Calculated properties

Compound, Symmetry, Functional, Remark, Result
ScHf₄N₄, C2/m, DFT (r2SCAN), -, magnetic moment per formula unit 0.00 μB
RbKTlGa2, I4/mmm, DFT (r2SCAN), -, net moment 0.00 μB/formula unit
RuCo₃Si₄, R3, DFT (PBE), other calculations of this phase find no net moment, total spin moment 0.84 μB per formula unit
CsKFeCl₄, P2₁, r2SCAN+U+rVV10, -, total magnetic moment per formula unit 0.00 μB
Hf2Hg, I4/mmm, DFT (r2SCAN), -, magnetic moment 0.00 μB/formula unit
ScMgSn, P4/nmm, DFT (r2SCAN), -, total magnetic moment 0.00 μB/formula unit
Ca₃Mn₂P₂F₄, I4/mmm, DFT (r2SCAN), -, magnetic moment per formula unit 0.00 μB
W₃Mo, Fm3̄m, r2SCAN+rVV10, -, magnetic moment 0.00 μB/formula unit
RbKBa₄SbAsO₂, Pmma, r2SCAN+rVV10, -, net magnetic moment 0.00 μB/formula unit
AcBC₂N₂, R3̄m, DFT (r2SCAN), -, magnetic moment 0.00 μB/formula unit
Cd₁₁Ge₂Te₁₁, Pmm2, r2SCAN+rVV10, -, total spin moment per formula unit 0.00 μB
Sr8Fe2Sb2O7, R-3m, DFT (r2SCAN), the magnetic order is undecided, magnetic moment 5.10 μB/formula unit
CsCl-type MgPd, -, DFT (PBE), -, magnetic moment per formula unit 0.00 μB
FeNiP, P6̄2m, DFT (PBEsol), other calculations of this phase find no net moment, magnetic moment per formula unit 1.17 μB
KIBr₂, P4/mmm, r2SCAN+rVV10, -, net magnetisation 0.00 μB per formula unit
orthorhombic neodymium orthoferrite, -, DFT (PBE), in its own antiferromagnetic order; 4f moments left out, magnetic moment 0.00 μB per formula unit
K3NpTi2O8, P-3m1, r2SCAN+U, -, total magnetic moment per formula unit 2.00 μB
sodium metaborate (NaBO₂), R3̄c, DFT (r2SCAN), -, total magnetic moment 0.00 μB/formula unit
DyGa3, Pm-3m, DFT (r2SCAN), 4f moments left out, total spin moment 0.00 μB per formula unit
CoSb2-type rhodium diphosphide, -, DFT (r2SCAN), -, net magnetic moment 0.00 μB per formula unit
Ca₂ScPt₇As₃, I4̄m2, r2SCAN+rVV10, -, total spin moment 0.00 μB per formula unit
TiCoSn, F-43m, PBE0, -, magnetic moment per formula unit 1.00 μB
ScCd₃, P6₃/mmc, DFT (r2SCAN), -, net magnetic moment 0.00 μB per formula unit
antimony telluroiodide (SbTeI), C2/m, r2SCAN+D4, -, net magnetisation 0.00 μB per formula unit
La₃InC, Pm3̄m, DFT (r2SCAN), -, total magnetic moment per formula unit 0.00 μB
protactinium pentachloride (PaCl₅), C2/c, r2SCAN+rVV10, -, total magnetic moment 0.00 μB per formula unit
1T-VTe2, P-3m1, MS0, other calculations of this phase find no net moment, total magnetic moment 1.34 μB/formula unit
MnNi₂Cu, Cmmm, DFT (PBEsol), not the ground state; doubtful, net moment 3.25 μB/formula unit
SnMoN, P-1, r2SCAN+rVV10, -, total magnetic moment per formula unit 0.00 μB
Nb22Cd5C22, I4/mmm, DFT (r2SCAN), -, net moment per formula unit 0.00 μB
Li₂MnFeV₂O₈, C2/m, DFT (r2SCAN), another spin order may be lower, total magnetic moment per formula unit 9.00 μB
Rh₂Co₅RuNi₄, Cm, DFT (r2SCAN), another spin order may be lower, magnetic moment 15.48 μB/formula unit